First-principles data

Ti3Ir (Immm)
functional: r2SCAN+D3(BJ)-ATM
cell volume V: 123.4 Å³
number of formula units Z: 2

DyMn3Co2 (Cmmm)
functional: DFT-r2SCAN
unit-cell volume (Z = 2): 184.4 Å³

monoclinic InGaO3 (C2/m)
functional: MACE-MPA-0+D3(BJ) (machine-learned potential)
unit cell volume (20 atoms): 252.0 Å³

perovskite LuGaO3
functional: DFT-r2SCAN
unit cell volume (Z = 4): 213.2 Å³